DFT results

Compound & Symmetry & Case & Functional & Remark & Result \\
\hline
MoTi$_{3}$ & Cmcm, no. 63 & - & r2SCAN & - & net magnetic moment 0.0 μB/atom \\
OTi$_{4}$Zn$_{2}$ & Fd$\bar{3}$m, no. 227 & - & r2SCAN & - & field gradient Vzz (Zn) 3.48 ×10²¹ V/m²; field gradient's asymmetry (Zn) 0.00; quadrupole coupling size (Zn) 10.3 MHz; highest NQR line (Zn) 3.08 MHz; field gradient Vzz (O) -0.13 ×10²¹ V/m²; field gradient's asymmetry (O) 0.00 \\
CsRbBrI & P4/mmm & - & PBEsol & - & lattice constant a 5.193 Å; lattice constant c 7.201 Å; density 3.636 g/cm³; mean distance to the nearest neighbour 3.601 Å; shortest distance from Cs to its first shell of neighbours 3.601 Å; longest distance from Cs to its first shell of neighbours 3.672 Å \\
AgGe$_{4}$Pt$_{2}$ & C2/m, no. 12 & - & r2SCAN & - & elastic constant (C11) 128 GPa; elastic constant (C12) 94.2 GPa; elastic constant (C13) 70.8 GPa; elastic constant (C22) 127 GPa; elastic constant (C23) 69.8 GPa; elastic constant (C33) 198 GPa \\
Fe$_{3}$IrP$_{8}$ & P2/m, no. 10 & - & r²SCAN+SOC & - & spin magnetisation 0.07 T \\
BRbSe$_{3}$ & P2$_{1}$/c, no. 14 & Br$_{\mathrm{Se}}$ defect, at (0.04, 0.69, 0.86) on a 4e lattice site & HSE06 & further charges may be stable & transition level above valence band (+1/-1) 1.21 eV; transition level below conduction band (+1/-1) 1.29 eV \\
double perovskite Ba2ScTaO6 & Fm-3m & - & r2SCAN & - & electron Frohlich coupling 2.32; electron polaron binding 176 meV; electron polaron mass 1.1 m_e; hole Frohlich coupling 3.77; hole polaron binding 293 meV; hole polaron mass 5.1 m_e \\
Hf2Ni2Pd & P4/mbm & - & r2SCAN & - & nearest neighbours (Ni–Ni) 2.46 Å; nearest neighbours (Hf–Ni) 2.55 Å; nearest neighbours (Ni–Pd) 2.74 Å \\
CuN$_{2}$P & I$\bar{4}$2d, no. 122 & ε$_{biax}$ = -1.6% in the (110) plane & PBEsol & - & energy relative to the unstrained cell 6.752 meV/atom; mean in-plane stress, positive in tension -7.236 GPa \\
GdGeOP & R$\bar{3}$m, no. 166 & - & r²SCAN+rVV10 shifted to the HSE06 gap & - & refractive index at long wavelengths 3.30; electronic permittivity 10.9; refractive index at 589 nm 3.69; birefringence at long wavelengths 0.060; birefringence at 589 nm 0.593; onset of direct absorption at 1 per μm 1.46 eV \\
Ag$_{3}$Au$_{2}$Pd & P6/mmm, no. 191 & - & r2SCAN & - & permittivity at 633 nm (ε1) -9.2; permittivity at 633 nm (ε2) 13 \\
Fe$_{4}$HfTa & F$\bar{4}$3m, no. 216 & - & r2SCAN & - & mean Bader basin volume (Hf) 13.4 Å³; mean Bader basin volume (Ta) 16.4 Å³; mean Bader basin volume (Fe) 13.4 Å³ \\